Simulation summary

r2SCAN run on cubic Ni1 Sc1 (space group Pm-3m, cubic) finished: E_hull = 0.0 meV/atom, cohesive energy Ec = 4.81 eV atom⁻¹, density of states at the Fermi level = 0.65 per eV per atom, bare electronic specific heat coefficient γ = 3.08 mJ/(mol K²), D_calc = 5.53 g cm⁻³
PBEsol+DMFT run on tetragonal Ge1 V1 Zr1 (space group P4/nmm, tetragonal) finished: electronic heat capacity coefficient = 3.597 mJ/(mol K²)